Computed values

Calculations on Sn3Zr5O (No. 193) with r²SCAN yield a mean Bader charge (Zr) of 1.25 e, a mean Bader charge (Sn) of -1.60 e and a mean Bader charge (O) of -1.46 e.
Calculations on C5H5NICl (No. 2) with r²SCAN+rVV10 shifted to the HSE06 gap yield a refractive index at long wavelengths of 1.89, an electronic permittivity of 3.57, a refractive index at 589 nm of 1.99, a birefringence at long wavelengths of 0.376, a birefringence at 589 nm of 0.456 and an onset of direct absorption at 1 per μm of 2.54 eV.
With HISS, we obtain for AgPtW (No. 129) a volume of 16 Å³ per atom.
With r²SCAN+rVV10, we obtain for La4SiBiTe2 (No. 10) a states at Fermi level with spin-orbit coupling of 0.31 per eV per atom.
Calculations on AlSrB3O7 (No. 67) with r²SCAN yield a rms displacement at 298 K (B, a) of 0.061 Å, a rms displacement at 298 K (B, b) of 0.056 Å, a rms displacement at 298 K (B, c) of 0.056 Å, a rms displacement at 298 K (O, a) of 0.066 Å, a rms displacement at 298 K (O, b) of 0.058 Å and a rms displacement at 298 K (O, c) of 0.057 Å.
Calculations on CeH2CP2O6 (No. 12) with r²SCAN+U yield a nearest neighbours (H–C) of 1.10 Å, a nearest neighbours (P–O) of 1.52 Å and a nearest neighbours (Ce–O) of 2.28 Å.
With r²SCAN+rVV10, we obtain for Cmcm Sr2Ta2O7 (010) deposited on F-43m LiAlSi (100) a work of separation of 1.13 J/m², a shortest distance across of 1.79 Å and an interface dipole of -0.558 eV.
Calculations on In2AuSr (No. 63) with r²SCAN yield a quadrupole coupling size (In) of 124 MHz and a highest NQR line (In) of 20.0 MHz.
With r²SCAN+rVV10, we obtain for SrCaTe2 (R-3m) a mean electron effective mass of 0.36 electron masses.
Calculations on W2SeS2Te (No. 8) (-1% uniaxial strain along [001]) with r²SCAN+rVV10 yield a lowest optical phonon at the zone centre (negative if imaginary) of 20.05 cm⁻¹.
With r²SCAN, we obtain for VS (No. 63) a hole mass (along b) of 2.2 m_e, a hole mass (along a) of 4.8 m_e and a hole mass (along c) of 5.9 m_e.
With GGA-PBEsol, we obtain for CoCa3C4 (No. 12) (+1% biaxial strain in the (100) plane) a lowest optical phonon at the zone centre (negative if imaginary) of 74.26 cm⁻¹.
With r²SCAN, we obtain for W3V(110) surface (No. 225) a surface energy of 3.4 J/m².
Calculations on Ga2TeSeS (Cc) with r²SCAN with spin–orbit coupling yield a valence spin splitting of 57 meV, a valence spin splitting coefficient α of 0.67 eV Å, a conduction spin splitting of 15 meV and a conduction spin splitting coefficient α of 0.39 eV Å.
With PET-OMat-S+D3(BJ) (machine-learned potential), we obtain for CuSiO3 (No. 51) (-0.8% biaxial strain in the (001) plane) (remark: not the ground state) an energy relative to the unstrained cell of 0.758 meV/atom and a mean in-plane stress, positive in tension of -1.316 GPa.
With r²SCAN+rVV10, we obtain for TiSc2Cs2Se6 (No. 12) a formation energy of -1.7 eV per atom.
Calculations on ULi3O4(100) surface (No. 139) (8.9 Å film) with GGA-PBEsol yield a mean distance to the nearest neighbour of 2.050 Å, a distance between the film's outermost nuclei of 6.785 Å and a shortest distance between two atoms of 1.970 Å.
Calculations on PtSrBa3 (No. 12) with r²SCAN+rVV10 yield a magnetisation of 0.019 T and a spin polarisation at Fermi level of 22 %.
With r²SCAN+U+rVV10, we obtain for W3FrCl9 (No. 147) a volume of 25 Å³ per atom.
With r²SCAN, we obtain for Ta6RhPd (Pm-3) an interband ε2 (0.5 eV) of 105, an interband ε2 (0.75 eV) of 65, an interband ε2 (1 eV) of 55, an interband ε2 (1.25 eV) of 48, an interband ε2 (1.5 eV) of 45 and an interband ε2 (2 eV) of 36.
With r²SCAN, we obtain for Ta6Cs8O19 (No. 87) a formation energy of -2.8 eV per atom.
Calculations on Pt6RhNi (No. 123) with r²SCAN yield a mean interband ε2 from 800 to 2500 nm of 66.
Calculations on Fe2CoNiN (P4/mmm) with r²SCAN with spin–orbit coupling yield an orbital moments (spins along a, N) of 0.002 μB.
With r²SCAN, we obtain for CuPt2Co (No. 166) (remark: metallic, and in good metals electrons carry most of the heat) a bulk over shear modulus of 2.51, a longitudinal sound speed of 4.63 km/s, a transverse sound speed of 2.36 km/s, a mean sound speed of 2.65 km/s, a Debye temperature of 331 K and a minimum lattice thermal conductivity of 0.92 W/(m K).